According to PBEsol+DMFT, WFe2Ni [P4/mmm] (biaxial ε_∥ = +1.6%, (001) plane) has a γ of 15.276 mJ/(mol K²).
According to PBEsol+DMFT, WMn2Pt [P4/mmm] (+1.6% strain along [110], no Poisson relaxation) has a γ of 30.424 mJ/(mol K²).
According to PBEsol+DMFT, Zr2Mn2GaGeC2 [P-6m2] (1:1 superlattice) has a γ of 47.432 mJ/(mol K²).
At the PBEsol+DMFT level, 1T-VTe2 (+2.25% [1-100]/[11-20] shear strain) shows a γ of 18.273 mJ/(mol K²).
According to PBEsol+DMFT, RhAu [I41/amd] has a γ of 14.246 mJ/(mol K²).
According to PBEsol+DMFT, HfZr2MoN4 [C2] has a γ of 5.888 mJ/(mol K²).
According to PBEsol+DMFT, Ni3Pd [Pm-3m] (in the unit cell of Ni3Fe) has a γ of 76.00 mJ/(mol K²).
At the PBEsol+DMFT level, Ta2Ru3VN6 [P-6m2] shows a γ of 27.00 mJ/(mol K²).
At the PBEsol+DMFT level, Ti10CdIn [C2/m] (-3% [100] uniaxial strain) shows a γ of 57.61 mJ/(mol K²).
According to PBEsol+DMFT, a (100)-oriented surface of CaNiSb2 [P4/nmm] (6.5 Å thick) has a γ of 9.104 mJ/(mol K²).
At the PBEsol+DMFT level, MnGa2Al6 [P-62c] shows a γ of 7.164 mJ/(mol K²).
According to PBEsol+DMFT, a (001)-oriented surface of Co2Cu2Al [I4/mmm] (14.2 Å thick) has a γ of 30.110 mJ/(mol K²).